Simulation summary

| Formula | Space group | Case | Functional | Remark | Result |
|---|---|---|---|---|---|
| La2U2Se9 | Pmma, orthorhombic | - | r²SCAN+rVV10 | - | ωp 3.43 eV; root mean square (RMS) electron velocity on the Fermi surface 7.95 ×10⁵ m/s; ρλ 40.4 ×10⁻¹⁶ Ω m²; smallest principal plasma frequency 0.17 eV; maximum Drude plasma frequency 4.89 eV; electrical resistivity times electron mean free path (ρ·λ) for transport along the best axis 19.4 ×10⁻¹⁶ Ω m² |
| cubic antiperovskite Ca3AsN | - | - | r²SCAN with spin–orbit coupling | The undoped crystal's own electrons and holes change the coefficient by 10 μV/K or more up to 10¹⁸ per cm³ at 900 K, and the second set's often at heavier doping and lower temperature too. Those values hang on the gap, and on giving electrons and holes the same relaxation time. r2SCAN usually makes a gap too narrow. HSE06 gives these bands a gap of 1.44 eV | intrinsic Seebeck coefficient at 600 K -48 μV/K; intrinsic Seebeck coefficient at 900 K -49 μV/K |
| SrPdAsO6 | P312, trigonal | - | r2SCAN meta-GGA | - | interband contribution to ε2 at 0.5 eV 7.6; interband contribution to ε2 at 0.75 eV 7.6; interband contribution to ε2 at 1 eV 4.2; interband contribution to ε2 at 1.25 eV 3.5; interband contribution to ε2 at 1.5 eV 1.7; interband contribution to ε2 at 2 eV 0.54 |
| Ag3NbO4 | I-42m, tetragonal | - | mBJ | doubtful | harmonic average of the effective mass of holes over crystal directions 2.326 m₀ |
| BeP2O6 (beryllium metaphosphate) | C2221, orthorhombic | - | HSE06 hybrid DFT | - | calculated bandgap 7.93 eV |
| ordered Hf0.75Zr0.25O2 | I-42m, tetragonal | interstitial Zr | r²SCAN with HSE06 band edges | further charges may be stable | (+3/+4) transition level below the conduction band 2.53 eV; (+2/+3) triple donor level above the valence band 3.67 eV; (+2/+3) triple donor level below the conduction band 2.49 eV; (+1/+2) double donor level above the valence band 4.31 eV; (+1/+2) double donor level below the conduction band 1.84 eV |
| Zn4In6Se13 | I-43m, cubic | - | r2SCAN meta-GGA | - | net spin moment 0.00 Bohr magnetons per atom |
| AgSeF6 | Fm-3m, cubic | on the lattice of AgTeF6 | r2SCAN meta-GGA | - | minimum optical phonon frequency ω_min at the Γ point (imaginary modes negative) 70.39 cm-1 |
| Ca2V3O8 | C2/m, monoclinic | +1.5% biaxial strain in the (001) plane | r2SCAN meta-GGA | - | volume 12.0 Å^3/atom |
| Bi2O2Te (bismuth oxytelluride) | I4/mmm, tetragonal | - | HSE06 with spin–orbit coupling | - | undoped a-axis Seebeck coefficient at 300 K 36 μV/K; undoped a-axis Seebeck coefficient at 600 K 17 μV/K; undoped a-axis Seebeck coefficient at 900 K 4 μV/K; intrinsic c-axis thermopower at 300 K -207 μV/K; intrinsic c-axis thermopower at 600 K -186 μV/K; intrinsic c-axis thermopower at 900 K -179 μV/K |
| Fe3AlSi2 | P4/mmm | - | r2SCAN meta-GGA | - | enthalpy of formation -0.27 eV per atom |
| NaPbBr2Cl | Cmcm, orthorhombic | - | r²SCAN+rVV10 | - | m*h,∥c 2.0 m₀; mh* along a 3.7 m₀; effective mass of holes in the b direction 4.5 m₀ |